{"formula": "Sr-Pd-Zn compound SrPdZn11", "sg": "C2/m, No. 12", "xc": "r2SCAN", "CIE L*": 87, "CIE a*": 1, "CIELAB b*": 1, "C*": 1}
{"formula": "sodium cadmium iridium hydride NaCdIrH6", "sg": "F-43m, No. 216", "xc": "r2SCAN", "lowest zone-centre optic mode frequency (negative when imaginary) [cm^-1]": 68.77}
{"formula": "olivine MgNiSiO4", "xc": "r2SCAN+U", "mean phonon frequency ⟨ω⟩ for Mg atoms [cm^-1]": 315, "mean phonon frequency ⟨ω⟩ for Ni atoms [cm^-1]": 227, "mean phonon frequency ⟨ω⟩ for Si atoms [cm^-1]": 588, "mean phonon frequency ⟨ω⟩ for O atoms [cm^-1]": 506}
{"formula": "potassium thallium bromide K4TlBr5", "sg": "Immm, No. 71", "xc": "r2SCAN+rVV10", "effective mass of electrons [m₀]": 0.53}
{"formula": "tetragonal HgI2(001)/monoclinic GaTe(20-1) interface", "xc": "r2SCAN+rVV10", "interfacial work of separation [J m-2]": 0.16, "closest atomic contact across the interface [Å]": 3.69, "interface dipole [eV]": 0.03}
{"formula": "iron cobalt nitride Fe6Co2N", "sg": "I4/mmm, No. 139", "xc": "r2SCAN", "ρλ product along the least favorable axis [×10⁻¹⁶ Ω m²]": 20.5, "spin polarization of the current [%]": 11}
{"formula": "tetragonal AgGaS2(101)/trigonal Te(10-10) interface", "xc": "r2SCAN+rVV10", "interfacial work of separation [J m-2]": 0.46, "closest atomic contact across the interface [Å]": 2.81, "interface dipole [eV]": 0.58}
{"formula": "Al4SiO8", "sg": "C2/m", "case": "holes", "xc": "r2SCAN + spin-orbit coupling", "remark": "The holes are so heavy that they may hop rather than move in bands, which the calculation assumes", "Seebeck coefficient α for a doping density of 1e+18/cm³ at 600 K [uV/K]": 773, "Seebeck coefficient α for a doping density of 1e+19/cm³ at 600 K [uV/K]": 574, "Seebeck coefficient α for a doping density of 1e+20/cm³ at 600 K [uV/K]": 376, "Seebeck coefficient α for a doping density of 1e+21/cm³ at 600 K [uV/K]": 180}
{"formula": "Hf-Nb-V compound Hf3NbV8", "sg": "R3m, No. 160", "xc": "r2SCAN", "magnetic moment [μ_B/atom]": 0.23}
{"formula": "strontium tin selenide SrSnSe2", "sg": "Cm, No. 8", "xc": "r2SCAN+rVV10", "hole eff. mass (b direction) [m₀]": 0.11, "hole effective mass at 18 degrees from the direction perpendicular to the ab plane [m₀]": 0.17, "hole effective mass at 18° from the a axis [m₀]": 0.21}
{"formula": "beta-SnSe", "case": "tin antisite on the selenium site (SnSe)", "xc": "r2SCAN+rVV10 with HSE06 band edges", "remark": "By its imaginary polar vibration the perfect crystal would distort at 0 K, and these numbers are for the undistorted form", "lattice relaxation energy for hole capture by the -1 charge state [eV]": 0.15, "average phonon energy ⟨ħω⟩ for hole trapping at a defect of charge -1 [meV]": 13, "lower bound on the electron–phonon coupling strength (Huang–Rhys S) for hole capture at defect charge -1": 11.4}
{"formula": "Cm2O2Se", "sg": "P-3m1, No. 164", "xc": "r2SCAN", "Cm 6d orbital occupancy per atom": 1.4, "centroid of the occupied Cm 6d PDOS (VBM set to zero) [eV]": -3.33, "Cm 5f orbital occupancy per atom": 7.1, "centroid of the occupied Cm 5f PDOS (VBM set to zero) [eV]": -1.81, "O 2p orbital occupancy per atom": 4.8, "VBM-referenced center of mass of the occupied O 2p partial DOS [eV]": -3.39}
{"formula": "yttrium tungsten nitride YWN3", "sg": "Pm, No. 6", "xc": "PBEsol", "bulk elastic modulus [GPa]": 139}
{"formula": "ordered Sc0.25Ga0.75N", "sg": "Cm, No. 8", "case": "missing nitrogen atom (VN), Wyckoff 2a (0.06, 0, 0.71), at the chemical potential limit that most favors the defect", "xc": "r2SCAN with HSE06 band edges", "remark": "further charges may be stable", "energy of formation for net charge +3 with the electron chemical potential at the VBM [eV]": -2.13, "energy of formation for net charge +2 with the electron chemical potential at the VBM [eV]": -1.50, "energy of formation for net charge +1 with the electron chemical potential at the VBM [eV]": -0.59, "energy of formation for net charge 0 with the electron chemical potential at the VBM [eV]": 2.12, "energy of formation for net charge -1 with the electron chemical potential at the VBM [eV]": 5.26, "energy of formation for net charge -2 with the electron chemical potential at the VBM [eV]": 8.88}
{"formula": "melt-quenched amorphous Si0.56Ca0.44O1.174N0.258", "xc": "r2SCAN+rVV10", "remark": "a learned potential made the glass; this method failed its lab check; its conductivities tend to be low", "Allen-Feldman thermal conductivity at 100 K [W m-1 K-1]": 0.463, "Allen-Feldman thermal conductivity at 150 K [W m-1 K-1]": 0.631, "Allen-Feldman thermal conductivity at 200 K [W m-1 K-1]": 0.739, "Allen-Feldman thermal conductivity at 250 K [W m-1 K-1]": 0.812, "Allen-Feldman thermal conductivity at 400 K [W m-1 K-1]": 0.936, "Allen-Feldman thermal conductivity at 500 K [W m-1 K-1]": 0.978}
{"formula": "potassium lead actinium oxide KPbAcO3", "sg": "P21/m, No. 11", "xc": "r2SCAN+rVV10", "cell volume per atom [A^3/atom]": 20.0}
{"formula": "Th-Co-Sn compound ThCoSn", "sg": "P-62m, No. 189", "case": "(10-10)-oriented surface, terminated by a half layer of ThCoSn, with Sn beneath", "xc": "r2SCAN", "mean of the two principal surface stresses (tension positive) [N/m]": 1.5}
{"formula": "lutetium vanadium oxide Lu2VO5", "sg": "P21/m, No. 11", "xc": "r2SCAN+U", "remark": "the magnetic order is undecided", "magnetic moment [μ_B/atom]": 0.12}
{"formula": "palladium gold fluoride PdAuF4", "sg": "C2/c, No. 15", "xc": "r2SCAN", "remark": "has imaginary modes", "largest imaginary phonon frequency [cm^-1]": -216}
{"formula": "Zn2In2O5", "sg": "R3m", "case": "(11-20) surface, 5.2 Å film", "xc": "HSE06", "calculated energy band gap [eV]": 2.26, "observed": "Zn2In2O5 (phase not stated): band gap = 2.8 eV (n-type conducting)"}
{"formula": "rock-salt MgS", "sg": "Fm-3m", "xc": "HSE06", "calculated energy band gap [eV]": 3.80}
{"formula": "CaZrN2", "sg": "R-3m", "xc": "r2SCAN", "√⟨u²⟩ per Cartesian component for Ca at 298 K [Å]": 0.065, "√⟨u²⟩ per Cartesian component for Zr at 298 K [Å]": 0.060, "√⟨u²⟩ per Cartesian component for N at 298 K [Å]": 0.066}
{"formula": "Tm-Ir-Sn compound TmIrSn", "sg": "P-62m, No. 189", "xc": "r2SCAN", "remark": "metallic, and in good metals electrons carry most of the heat", "κel at 300 K from the Wiedemann–Franz relation [W m-1 K-1]": 16, "K/G": 2.79, "longitudinal wave speed cL [km/s]": 3.92, "shear wave velocity [km/s]": 1.93, "mean acoustic wave velocity [km/s]": 2.16, "TD [K]": 236, "minimum lattice thermal conductivity [W m-1 K-1]": 0.58}
{"formula": "thulium cadmium germanide Tm2CdGe2", "sg": "P4/mbm, No. 127", "xc": "HSE06", "intrinsic Seebeck coefficient at 300 K with DOS scattering [uV/K]": -3, "intrinsic Seebeck coefficient at 600 K with DOS scattering [uV/K]": -2, "intrinsic Seebeck coefficient at 900 K with DOS scattering [uV/K]": 1}